Within r2SCAN+rVV10, the (20-1) surface of Ag2InGaTe2Se2 [C2, monoclinic] (AgInTe2 termination above AgGaSe2, from the bulk band edges) is found to have a surface electron affinity (EA) of 4.8 eV. EuMn4Al8 [I4/mmm, tetragonal] was studied in r2SCAN, where its EFG tensor eigenvalue V_zz for Eu equals 6.46 ×10²¹ V/m², its EFG asymmetry (Eu) equals 0.00, its magnitude of e²qQ/h at the Eu site equals 141 MHz, its highest NQR transition frequency for Eu equals 42.3 MHz, its EFG tensor eigenvalue V_zz for Mn equals -6.10 ×10²¹ V/m² and its EFG asymmetry (Mn) equals 0.14. Within HSE06, scheelite-type NaIO4 is found to have an ε_inf of 2.72. WMo2S6 [P3m1, trigonal] was studied in r2SCAN+rVV10, where its splitting of the top two valence bands equals 0.13 eV.